Calculations on Tl2Te3O7 in No. 2 (at 300 kelvin) with DFT-r2SCAN yield a lattice contribution to the thermal conductivity parallel to a of 0.80 W/(m·K), a κ_L,b of 0.60 W/(m·K) and a phonon thermal conductivity parallel to c of 0.51 W/(m·K).
With DFT-r2SCAN, we obtain for Zn3BeSe4 in I-42m (at 600 K) a κ_L of 6.8 W/(m·K), a lattice thermal conductivity without isotope scattering of 6.9 W/(m·K), a κ_L at 100 nm grain size of 3.8 W/(m·K), a lattice thermal diffusivity of 3.5 mm²/s, a ρc_v of 1.91 MJ/(m³ K) and a heat-capacity-weighted anharmonic phonon linewidth as a percentage of frequency of 2.0.
Calculations on CoGe(BO3)2 in No. 148 (at 300 kelvin) with r2SCAN+U yield a lattice contribution to the thermal conductivity parallel to a of 21 W/(m·K), a κ_L,b of 21 W/(m·K) and a phonon thermal conductivity parallel to c of 15 W/(m·K).
With r2SCAN+rVV10, we obtain for Ga2ZrI6 in No. 148 (at 300 kelvin) a lattice contribution to the thermal conductivity parallel to a of 0.64 W/(m·K), a κ_L,b of 0.64 W/(m·K) and a phonon thermal conductivity parallel to c of 0.28 W/(m·K).
Calculations on Ba2Mn2Sb2O in No. 194 (at 600 kelvin) with r2SCAN+rVV10 yield a lattice contribution to the thermal conductivity parallel to a of 2.2 W/(m·K), a κ_L,b of 2.2 W/(m·K) and a phonon thermal conductivity parallel to c of 1.7 W/(m·K).
With DFT-r2SCAN, we obtain for chalcopyrite zinc germanium phosphide (at 300 kelvin) a κ_L of 42 W/(m·K), a lattice thermal conductivity without isotope scattering of 45 W/(m·K), a κ_L at 100 nm grain size of 11 W/(m·K), a lattice thermal diffusivity of 23 mm²/s, a ρc_v of 1.82 MJ/(m³ K) and a heat-capacity-weighted anharmonic phonon linewidth as a percentage of frequency of 0.72. Measurements on it find a thermal conductivity of 36 W/(m K) (chalcopyrite, single crystal).
With r2SCAN+U, we obtain for Mg30ZnFeO32 in No. 123 (at 300 kelvin) a lattice contribution to the thermal conductivity parallel to a of 25 W/(m·K), a κ_L,b of 25 W/(m·K) and a phonon thermal conductivity parallel to c of 27 W/(m·K).
Calculations on Fe3Ga4 in C2/m (at 300 K) with DFT-r2SCAN (remark: metallic, and in good metals electrons carry most of the heat; the lattice part leaves out scattering by electrons, so may be too high) yield a lattice contribution to the thermal conductivity parallel to a of 2.2 W/(m·K), a κ_L,b of 1.9 W/(m·K) and a phonon thermal conductivity parallel to c of 2.4 W/(m·K).
With r2SCAN+U, we obtain for CaCoP2O7 in No. 2 (at 600 kelvin) a lattice contribution to the thermal conductivity parallel to a of 1.3 W/(m·K), a κ_L,b of 1.5 W/(m·K) and a phonon thermal conductivity parallel to c of 1.6 W/(m·K).
Calculations on Y2AgZnAs2O2 in No. 115 (at 300 kelvin) with DFT-r2SCAN (remark: metallic, and in good metals electrons carry most of the heat; the lattice part leaves out scattering by electrons, so may be too high) yield a κ_L of 2.1 W/(m·K), a lattice thermal conductivity without isotope scattering of 2.1 W/(m·K), a κ_L at 100 nm grain size of 1.8 W/(m·K), a lattice thermal diffusivity of 1.0 mm²/s, a ρc_v of 2.10 MJ/(m³ K) and a heat-capacity-weighted anharmonic phonon linewidth as a percentage of frequency of 5.7.
With r2SCAN+rVV10, we obtain for YCuTe2 in No. 156 (at 300 kelvin) a lattice contribution to the thermal conductivity parallel to a of 4.6 W/(m·K), a κ_L,b of 4.6 W/(m·K) and a phonon thermal conductivity parallel to c of 3.4 W/(m·K).
With DFT-r2SCAN, we obtain for Zr2Te in No. 62 (at 600 kelvin) (remark: metallic, and in good metals electrons carry most of the heat; the lattice part leaves out scattering by electrons, so may be too high) a κ_L of 2.2 W/(m·K), a lattice thermal conductivity without isotope scattering of 2.2 W/(m·K), a κ_L at 100 nm grain size of 1.7 W/(m·K), a lattice thermal diffusivity of 1.2 mm²/s, a ρc_v of 1.78 MJ/(m³ K) and a heat-capacity-weighted anharmonic phonon linewidth as a percentage of frequency of 1.3.